Computed values

Ni1 Pd1 Pt1 Sn1 (P4/nmm)
functional: DFT (r2SCAN)
ΔE_hull: 89 meV atom⁻¹
E_coh per atom: 4.73 eV atom⁻¹
density of states at the Fermi level: 0.47 per eV per atom
unrenormalized Sommerfeld coefficient γ0: 4.40 mJ/(mol K²)
mass density: 13.21 g/cm^3
formation energy with SOC: -0.292 eV atom⁻¹

Mn1 Mo1 Pt2 (P4/mmm)
functional: DFT (r2SCAN)
ΔE_hull: 40 meV atom⁻¹
E_coh per atom: 5.57 eV atom⁻¹
density of states at the Fermi level: 0.38 per eV per atom
unrenormalized Sommerfeld coefficient γ0: 3.60 mJ/(mol K²)
mass density: 15.03 g/cm^3
formation energy with SOC: -0.501 eV atom⁻¹

Br8 Pu3 Tl1 (R3̄m)
functional: r²SCAN+U
ΔE_hull: 44 meV atom⁻¹
density of states at the Fermi level: 0.59 per eV per atom
unrenormalized Sommerfeld coefficient γ0: 16.8 mJ/(mol K²)
mass density: 4.99 g/cm^3
electronic density of states N(EF) with SO coupling: 0.63 per eV per atom

In1 O1 Y2 Zr1 (P4/mmm)
functional: DFT (r2SCAN)
ΔE_hull: 141 meV atom⁻¹
E_coh per atom: 5.27 eV atom⁻¹
density of states at the Fermi level: 0.50 per eV per atom
unrenormalized Sommerfeld coefficient γ0: 5.95 mJ/(mol K²)
mass density: 6.42 g/cm^3

Mg5 Pt6 Sb1 (Immm)
functional: DFT (r2SCAN)
ΔE_hull: 50 meV atom⁻¹
E_coh per atom: 4.56 eV atom⁻¹
density of states at the Fermi level: 0.25 per eV per atom
unrenormalized Sommerfeld coefficient γ0: 7.0 mJ/(mol K²)
mass density: 12.25 g/cm^3
formation energy with SOC: -0.750 eV atom⁻¹

Mn1 Pd2 Pt8 (C2/m)
functional: DFT (r2SCAN)
ΔE_hull: 9 meV atom⁻¹
E_coh per atom: 5.38 eV atom⁻¹
density of states at the Fermi level: 1.18 per eV per atom
unrenormalized Sommerfeld coefficient γ0: 30.7 mJ/(mol K²)
mass density: 18.28 g/cm^3
formation energy with SOC: -0.198 eV atom⁻¹

C1 S1 Y4 (P2/m)
functional: DFT (r2SCAN)
ΔE_hull: 58 meV atom⁻¹
E_coh per atom: 5.48 eV atom⁻¹
density of states at the Fermi level: 0.40 per eV per atom
unrenormalized Sommerfeld coefficient γ0: 5.58 mJ/(mol K²)
mass density: 4.46 g/cm^3

Ag2Rh3O8 (C2/m)
functional: DFT (r2SCAN)
ΔE_hull: 95 meV atom⁻¹
E_coh per atom: 4.06 eV atom⁻¹
density of states at the Fermi level: 0.46 per eV per atom
unrenormalized Sommerfeld coefficient γ0: 14.0 mJ/(mol K²)
mass density: 6.72 g/cm^3